Simulation summary

tetragonal Sc-Zr-Bi compound ScZrBi (space group I4/mmm) / PBEsol / cell volume (12 atoms): 279.6 Å³